First-principles data

According to DFT (r2SCAN), Ga2Ru2YLa (P-3m1, No. 164) has an unscreened plasma energy of the conduction electrons of 4.25 eV, a lowest unscreened intraband plasma energy over electric-field directions of 3.40 eV, an energy of the lowest-lying plasmon of 14.02 eV, a plasmonic quality factor −ε1/ε2 at 633 nm of 0.34, a percentage of solar radiation absorbed by an opaque slab of 37 % and a visible light transmission (VLT) through a 10 nm film of 20 %.
According to DFT (r2SCAN), Zr3RhIrIn3 (P-6) has a ρλ product along the least favorable axis of 40.0 ×10⁻¹⁶ Ω m².
According to r2SCAN+U, MnSr2O4 (P21/c, No. 14) has a computed bandgap of 1.08 eV.
According to r2SCAN + SOC, conduction electrons in CaBa2B6O12 (R-3, No. 148) has a maximum S²σ/τ at 300 K of 3.2 ×10¹⁰ W/(m K² s), a maximum S²σ/τ at 600 K of 8.7 ×10¹⁰ W/(m K² s) and a maximum S²σ/τ at 900 K of 15 ×10¹⁰ W/(m K² s).
According to r2SCAN + SOC, AgCaSeF (P4/nmm, No. 129) has a Seebeck coefficient along a at zero doping and T = 900 K of -329 uV/K and a thermoelectric power of the undoped crystal parallel to the c axis at 900 K of -895 uV/K.
At the r2SCAN+rVV10 level, PrPm2In3Te6 (C2/m) shows an average volume per atom of 34.7 Å³/atom.
At the DFT (r2SCAN) level, In2Ca5Ge (I4/mcm, No. 140) shows a net magnetic moment μ of 0.00 μB/atom.
At the r2SCAN+U and HSE06 level, Sr4FeNbO8 (Cmmm) shows a highest LO frequency of the IR-active modes of 756 cm⁻¹.
At the DFT (r2SCAN) level, amorphous Si89Ba11 oxynitride with 75% N (remark: a learned potential made the glass) shows a static k value of 8.827.
According to DFT (r2SCAN), W2VB2 (P4/mbm, No. 127) has a total DOS at the Fermi energy calculated with SOC of 0.41 per eV per atom and a cohesive energy including spin-orbit coupling of 6.98 eV atom⁻¹.
According to WC, ZnRhPtSc (I-4m2, No. 119) has a computed bandgap of 0.00 eV.
According to r2SCAN+rVV10, LuCsS2 (P63/mmc, No. 194) has a constant-volume specific heat capacity at 298 K of 0.253 J/g·K.
According to DFT (r2SCAN), NbV2C (Cmcm) has a maximum phonon energy of 72 meV.
According to r2SCAN+U+rVV10, MnFr2Br4 (P21/m, No. 11) has an energy above hull (E_hull) of 29 meV atom⁻¹, a ρ of 4.94 g/cm³ and a formation energy E_f calculated with spin–orbit coupling (SOC) of -1.696 eV atom⁻¹.
According to DFT (r2SCAN), Cu2CsSe2 (I4/mmm, No. 139) has a spectral reflectance R(λ) at 450 nm of 14 %, a spectral reflectance R(λ) at 550 nm of 24 %, a spectral reflectance R(λ) at 633 nm of 18 % and a spectral reflectance R(λ) at 650 nm of 17 %.
According to hybrid DFT (HSE06), interstitial Se in ordered CdSe0.25S0.75 (Pmn21, No. 31) has a charge-state transition level (+2/+1) referenced to the VBM of 0.44 eV, a charge-state transition level (+2/+1) under the CBM of 1.60 eV, a charge-state transition level (+1/0) referenced to the VBM of 0.63 eV and a charge-state transition level (+1/0) under the CBM of 1.42 eV.
Experimentally, undoped SrSnO3 (orthorhombic, Pnma) has an optical gap of 3.88 eV (powder, UV-Vis reflectance). According to hybrid DFT (HSE06), a Re substitutional on Sr in strontium tin oxide (Imma, No. 74) (1 out of 8) (remark: doubtful: the moment doesn't fit the electron count, so bands are partly filled on this k-mesh) has a computed largest gap near EF of 1.203 eV, a computed E_LUMO − E_HOMO of 0.000 eV, a cell spin magnetic moment of 3.25 Bohr magnetons and a largest on-site spin moment of 2.244 Bohr magnetons.
At the DFT (r2SCAN) level, K3NaBe2H8 (P-3m1) shows an effective mass of electrons in the (001) plane of 0.66 m_0 and an electron effective mass me* along the c direction of 0.49 m_0.
According to DFT (r2SCAN), FeV4Ti (C2/m, No. 12) has a ρλ product along the least favorable axis of 15.8 ×10⁻¹⁶ Ω m².
According to the study of doping limits (r2SCAN, against HSE06's band edges), BaLi2SiSe4 (I-42m, No. 121) has an n-type doping limit below the conduction band minimum of 0.786 eV and a p-type pinning energy relative to the VBM of -0.18 eV.
According to r2SCAN+rVV10, Ba3Cd2P4 (C2/m) has an elastic shear modulus of 30 GPa and an elastic modulus of 76 GPa.
At the CHGNet 0.3.0 (machine-learned potential) level, TiO2-II (Pbcn) (+5.4% shear strain between [001] and [100]) shows a ΔE vs. the undeformed cell of 8.625 meV atom⁻¹ and a shearing stress of 4.838 GPa.
According to HSEsol, InGa2Al3Sb6 (P3m1) (at 4 GPa) has a computed bandgap of 1.01 eV.
At the DFT (r2SCAN) level, amorphous tantalum yttrium titanium oxide (Ta0.64Y0.31Ti0.05O2.165) (remark: a learned potential made the glass) shows a static k value of 17.268.